Simulation summary

HSE06 run on Sr2PdH4 (I4/mmm) (remark: doubtful: it includes the strain energy of another functional's geometry) finished: formation energy from the elements = -0.62 eV/atom
r²SCAN+rVV10 run on Zn2GaTe4 (I-42m) finished: formation energy from the elements = -0.36 eV/atom
SOGGA run on InGa3P3Sb (R3m) finished: formation energy from the elements = -0.18 eV/atom
PET-MAD-S 1.6 (machine-learned potential) run on CaRhAl (P-62m) finished: formation energy from the elements = -0.67 eV/atom
PET-OMAD-S (machine-learned potential) run on MgPbSe2 (I-42d) finished: formation energy from the elements = -0.72 eV/atom
vdW-DF-cx run on ordered Mo0.5W0.5ReS2Te2 (Cm) (remark: doubtful: it includes the strain energy of another functional's geometry) finished: formation energy from the elements = -0.45 eV/atom
r²SCAN+rVV10 run on AlSi3PSe6 (R3m) finished: formation energy from the elements = -0.48 eV/atom
PBEsol run on NaCl-type CaSe finished: formation energy from the elements = -2.05 eV/atom; vs measured: formation enthalpy = -88 kcal/mol (298 K)
r2SCAN run on KFeHfS3 (P21/m) finished: formation energy from the elements = -1.42 eV/atom
r2SCAN run on MoOsB4 (Pmm2) finished: formation energy from the elements = -0.32 eV/atom
r2SCAN run on BiMgRuO6 (P-31c) finished: formation energy from the elements = -1.39 eV/atom
PBEsol+D3(BJ) run on NaLi4NBr2 (R-3m) finished: formation energy from the elements = -1.23 eV/atom
r²SCAN+rVV10 run on γ-GaSe (R3m) finished: formation energy from the elements = -0.68 eV/atom; vs measured: GaSe (phase not stated): formation enthalpy = -161.2 kJ/mol
r2SCAN run on Ti4Cr2C3P3 (C2/c) finished: formation energy from the elements = -0.83 eV/atom
LDA run on Ag2ZnSiTe4 (I-4) finished: formation energy from the elements = -0.12 eV/atom
r²SCAN+rVV10 run on Rb4GaCl5 (I4) finished: formation energy from the elements = -1.97 eV/atom
HSE06 run on Ca2CN2O (R-3m) finished: formation energy from the elements = -1.61 eV/atom
r2SCAN run on CoCu4Sn7 (Cmm2) finished: formation energy from the elements = 0.22 eV/atom
r2SCAN run on ordered CuIn0.5Al0.5Se2 (I-4) finished: formation energy from the elements = -0.66 eV/atom
r2SCAN run on Ti2Au2Ga (Cmmm) finished: formation energy from the elements = -0.41 eV/atom
r2SCAN run on PtZn6Ga12 (R-3) finished: formation energy from the elements = -0.02 eV/atom
PET-MAD (a learned potential that was trained on r²SCAN), at its own relaxed structure and not DFT's run on rock-salt SnTe (Fm-3m) finished: formation energy from the elements = -0.28 eV/atom; vs measured: formation enthalpy = -59.4 kJ/mol
r2SCAN run on T2-MgAl2C2 (P-3m1) finished: formation energy from the elements = -0.19 eV/atom
r2SCAN run on Mn2Ni2Sn3 (Pnma) finished: formation energy from the elements = -0.09 eV/atom